Computed values

Calculations on CaLaPt₄ in Immm with HISS yield a unit cell volume of 267.8 Å³ and a number of atoms in the cell of 12.

Calculations on Rb in Im-3m with PBE yield a cell volume (2 atoms) of 182.1 Å³.

With r2SCANh, we obtain for Zn₁₆Ti₇GeO₃₂ in C2 a cell volume V of 1194 Å³, a number of atoms in the cell of 112 and a volume per atom of 10.66 Å³.

With r²SCAN, we obtain for Sr3LuScO6 in Cmcm a conventional cell volume (Z = 4) of 688.6 Å³ and a volume per atom of 15.65 Å³.

Calculations on Cr₂MoO₆ in Aea2 with PBE+U yield a volume of the conventional unit cell of 455.0 Å³ and a number of formula units Z of 4.

With r2SCAN+rVV10, we obtain for Si2Te3 in P-31m a cell volume V (10 atoms) of 282.9 Å³.

With PBEsol, we obtain for NiCoO₂ in R3̄m a conventional cell volume (hexagonal axes, 12 atoms) of 111.6 Å³ and a volume per atom of 9.302 Å³.

Calculations on CaMn₂F₆ in C2/c with r2SCAN+U yield a volume of the conventional unit cell (Z = 4) of 466.9 Å³.

Calculations on Na₂DyCl₅ in P2₁/c with r2SCAN+rVV10 yield a cell volume V of 848.0 Å³ and a number of formula units Z of 4.

Calculations on calcite-type InBO₃ in R3̄c with PBEsol yield a unit cell volume (hexagonal axes, Z = 6) of 313.3 Å³.

With rVV10, we obtain for BaFe2Se3 in Pnma a conventional cell volume of 589.0 Å³, a number of formula units Z of 4 and a volume per atom of 24.54 Å³.

Calculations on Mn₂Co₃Ge in P6₃/mmc with PBE yield a unit cell volume of 146.2 Å³ and a number of formula units Z of 2.

With PBEsol, we obtain for YCrF₆ in Fm3̄m a volume of the unit cell (32 atoms) of 534.2 Å³ and a volume per atom of 16.70 Å³.

With r²SCAN, we obtain for MgCdPb₂O₄ in Pm a unit-cell volume of 146.5 Å³ and a number of formula units Z of 1.

With PBE, we obtain for La₂Ru in Fm3̄m a volume of the unit cell of 350.9 Å³ and a number of atoms in the cell of 12.

Calculations on In₂GaAl₂P₅ in I4̄m2 with r2SCAN+D3(BJ) yield a volume of the conventional unit cell of 443.0 Å³ and a number of formula units Z of 2.

With LDA, we obtain for WS₃ in Imma a conventional cell volume of 291.1 Å³, a number of atoms in the cell of 16 and a volume per atom of 18.19 Å³.

With r2SCAN+SOC, we obtain for MoNi2Ga in P4/mmm a unit cell volume (Z = 1) of 49.46 Å³.

With PBEsol, we obtain for MgCdHg₃S₅ in R3m a cell volume (hexagonal axes) of 739.2 Å³, a number of formula units Z of 3 and a volume per atom of 24.64 Å³.

With r²SCAN, we obtain for Nb2CGa MAX phase in P63/mmc a cell volume of 115.6 Å³ and a number of formula units Z of 2.

With r²SCAN, we obtain for MgPtIn4 in I4/mcm a unit cell volume (Z = 4) of 530.4 Å³.

With PBEsol, we obtain for MoAlGe in P3₂12 a cell volume (9 atoms) of 133.1 Å³.

Calculations on Pd₄Pt₂Ge₃ in Amm2 with PET-OMat-S (machine-learned potential) yield a cell volume of 282.0 Å³, a number of atoms in the cell of 18 and a volume per atom of 15.67 Å³.

Calculations on K₂I₂BrCl in P1 with r²SCAN yield a volume of the unit cell of 238.4 Å³ and a number of atoms in the cell of 6.